- TlAsO2 (C2/c): r2SCAN+rVV10 total magnetic moment 0.00 μB per formula unit
- Al₃V₃As₈ (#146): LAK (remark: another spin order may be lower) net magnetic moment 8.00 μB per formula unit
- magnesium thiogallate (MgGa₂S₄) (#82): r2SCAN+rVV10 total magnetization per formula unit 0.00 μB
- Sr₄FeSnO₈ (#123): r²SCAN (remark: the magnetic order is undecided) total magnetic moment 3.83 μB per formula unit
- BiMoO₃ (#14): r2SCAN+rVV10 total magnetic moment 0.00 μB per formula unit
- MnCo3Pt2Ni2 (P-4m2): r²SCAN (remark: another spin order may be lower) magnetic moment per formula unit 11.54 μB
- Co13O16 (R-3m): r2SCAN+U total magnetic moment per formula unit 9.00 μB
- SrHfSiO5 (C2/c): r2SCAN+rVV10 total spin moment per formula unit 0.00 μB
- Mn₂Fe₂Ni₂GaAl (#115): r²SCAN magnetic moment per formula unit 6.4 μB
- MnNiPdO6 (P312): B3LYP (remark: another spin order may be lower) magnetic moment per formula unit 3.00 μB
- LuAg₂NiO₄ (#12): GGA-PBE (remark: another spin order may be lower) total spin moment 1.00 μB per formula unit
- Ag₃MnF₇ (#8): r2SCAN+U total spin moment 0.00 μB/formula unit
- Mo2CoNi6 (C2/m): r²SCAN net magnetic moment 0.00 μB per formula unit
- Mn₂Ge₂STe₃ (#160): optB88-vdW (remark: not the ground state) total spin moment per formula unit 9.87 μB
- Hg₂SO₃F₄ (#14): HSE06+D3 magnetic moment per formula unit 0.00 μB
- Ba6Zn5Ga5Si2 (P-6m2): r²SCAN total spin moment per formula unit 0.00 μB
- La₅P₃Te (#160): HSE total moment μ_tot 0.00 μB per formula unit
- L12 Fe₃Ga: r²SCAN magnetic moment 7.25 μB per formula unit
- LuFe₂BC (#63): r²SCAN total moment μ_tot 0.00 μB per formula unit
- VMnNi₂ (#139): r²SCAN (remark: doubtful; other calculations of this phase find no net moment) magnetic moment per formula unit 2.44 μB
- TaPt₃ (#11): r²SCAN net magnetic moment 0.00 μB per formula unit
- Cs₂GeSbAs (#46): r2SCAN+rVV10 net moment 0.00 μB/formula unit
- CoFeO(PO₄) (#62): r2SCAN+U magnetic moment 0.00 μB/formula unit
- Be₂TaBO₆ (#72): r²SCAN total spin moment per formula unit 0.00 μB